NiHf₂O₅ (No. 7) was studied in r2SCAN+U, where its calculated bandgap energy equals 3.69 eV. Within LDA, Al₂CS (No. 115) is found to have a calculated bandgap energy of 0.36 eV. Mg3Zn2As4 (C2/m) was studied in r2SCAN, where its calculated bandgap energy equals 0.00 eV. cubic TiS2 (Fd-3m) (-1.6% uniaxial strain along [001]) was studied in ωB97X, where its calculated bandgap energy equals 4.21 eV. In experiments on unstrained TiS2 (1T, P-3m1), the band gap is 0.17 eV. Within r2SCAN+rVV10, V₂WTe₆ (No. 12) is found to have a calculated bandgap energy of 0.00 eV. Sc₂In₂AlN₅ (No. 160) (at 4 gigapascals) was studied in r2SCAN, where its calculated bandgap energy equals 2.19 eV. Within HSE06, CaCuF₄ (No. 30) is found to have a calculated bandgap energy of 3.98 eV. Within HSE06+D3, Ga₁₂OS₁₁ (No. 150) is found to have a calculated bandgap energy of 1.99 eV. SrBe(OH)₄ (No. 142) was studied in HSE06, where its calculated bandgap energy equals 6.18 eV. TiIr₂ (No. 12) was studied in r2SCAN, where its calculated bandgap energy equals 0.00 eV. Within r2SCAN, CuCo5Te8 (F-43m) is found to have a calculated bandgap energy of 0.00 eV. C₂Cl₄N₃P (No. 63) was studied in rVV10, where its calculated bandgap energy equals 3.47 eV. Sc₂C₂N₄O (No. 15) was studied in r2SCAN0, where its calculated bandgap energy equals 5.08 eV. wurtzite AlAs (P63mc) (at 1 GPa) was studied in HSE03, where its calculated bandgap energy equals 2.24 eV. In the lab, AlAs (F-43m) at ambient pressure shows a band gap of 2.16 eV (approximate). Ba₅SrPb₂Ti₃SnO₁₈ (No. 1) was studied in G0W0 with spin-orbit coupling, where its calculated bandgap energy equals 2.33 eV. Within HSE06, Cu3Fe(PO4)4 (Pm) is found to have a calculated bandgap energy of 1.20 eV.